{"formula": "VMo3Cr4", "sg": "Pmmm", "xc": "r2SCAN meta-GGA", "vanadium electric field gradient (Vzz) [×10²¹ V/m²]": -0.36, "ηQ(V)": 0.78, "magnitude of the V quadrupole coupling constant [MHz]": 0.456, "highest V NQR frequency [MHz]": 0.091}
{"formula": "BaInBi2", "sg": "P4/mmm", "xc": "r²SCAN+rVV10", "EF-referenced center of mass of the occupied Bi 6s partial DOS [eV]": -10.61, "number of 6p electrons per bismuth atom in filled states": 3.5, "EF-referenced center of mass of the occupied Bi 6p partial DOS [eV]": -2.17}
{"formula": "SrAs", "sg": "P-62m", "case": "arsenic-site vacancy, 4h site at (1/3, 2/3, 0.21), under growth conditions most favorable to the defect", "xc": "r²SCAN+rVV10 with HSE06 band edges", "remark": "further charges may be stable", "formation energy at the VBM for charge state +1 [eV]": 0.39}
{"formula": "Ca2Au3Zn4Al", "sg": "P-4m2", "xc": "r2SCAN meta-GGA", "real part ε1 of the complex permittivity for 633 nm light": -17, "ε″(633 nm)": 15}
{"formula": "Re3Si", "sg": "Fm-3m", "xc": "r2SCAN meta-GGA", "lowest q = 0 optical phonon frequency ν_opt (minus sign if imaginary) [cm-1]": 134.8}
{"formula": "Fm-3m VH2(111) on top of R-3 MgPSe3(0001)", "xc": "r²SCAN+rVV10", "remark": "this method failed a lab check: work of separation", "work of interfacial separation [J/m²]": 0.58}
{"formula": "β-ReCl4(010)", "case": "outermost layer Cl, subsurface Cl", "xc": "r²SCAN+rVV10", "isotropic part of the surface stress tensor (positive for tension) [N/m]": 0.0}
{"formula": "C", "sg": "Fd-3m", "case": "O on C's site next to a vacancy of C", "xc": "r2SCAN meta-GGA", "pair binding energy (O_C^{•} + V_C^{•} → (O_C-V_C)^{••}, positive if bound) [eV]": 4.25, "pair binding energy (O_C^{•} + V_C^{×} → (O_C-V_C)^{•}, positive if bound) [eV]": 4.68, "pair binding energy (O_C^{×} + V_C^{×} → (O_C-V_C)^{×}, positive if bound) [eV]": 4.92, "pair binding energy (O_C^{×} + V_C′ → (O_C-V_C)′, positive if bound) [eV]": 4.37, "pair binding energy (O_C′ + V_C′ → (O_C-V_C)′′, positive if bound) [eV]": 3.58}
{"formula": "V4C2As", "sg": "Pnma", "xc": "r2SCAN meta-GGA", "arsenic electric field gradient (Vzz) [×10²¹ V/m²]": -4.73, "ηQ(As)": 0.74, "magnitude of the As quadrupole coupling constant [MHz]": 35.6, "highest As NQR frequency [MHz]": 19.3}
{"formula": "La6Ge3N2", "sg": "I4/mmm", "xc": "r2SCAN meta-GGA", "(ρλ)_max (worst transport axis) [×10⁻¹⁶ Ω m²]": 375}
{"formula": "stannite Cu2HgSiTe4", "sg": "I-42m", "case": "at 2 GPa", "xc": "HSE06 hybrid DFT", "computed Eg (direct) [eV]": 0.964}
{"formula": "Ga2SeS2", "sg": "Imm2", "case": "T/K = 600", "xc": "r2SCAN meta-GGA", "median MFP of heat-carrying phonons [nm]": 21, "median group velocity vg of the heat carriers [km/s]": 2.2, "median relaxation time of heat-carrying phonons [ps]": 10}
{"formula": "CaCd3F8", "sg": "Pm-3m", "xc": "r2SCAN meta-GGA", "calcium electric field gradient (Vzz) [×10²¹ V/m²]": 0.00, "cadmium electric field gradient (Vzz) [×10²¹ V/m²]": -0.24, "ηQ(Cd)": 0.00, "fluorine electric field gradient (Vzz) [×10²¹ V/m²]": -2.20, "ηQ(F)": 0.00}
{"formula": "YRh2Zn3", "sg": "Cmcm", "xc": "r2SCAN meta-GGA", "real part ε1 of the complex permittivity for 633 nm light": -5.1, "ε″(633 nm)": 18}
{"formula": "NiP4O11", "sg": "P-1", "xc": "r²SCAN+U shifted to the HSE06 gap", "index of refraction at 589 nm along a principal axis tilted 31° from b": 1.61, "principal refractive index at 589 nm (axis inclined 29° to c)": 1.62, "refractive index n at 62° from [100] (λ = 589 nm)": 1.63}
{"formula": "Fm-3m CaF2(111) on top of R-3c TeO3(10-11)", "xc": "r²SCAN+rVV10", "work of interfacial separation [J/m²]": 1.04, "shortest nearest-neighbour distance across the interface [angstrom]": 1.92, "interface dipole [eV]": -1.62}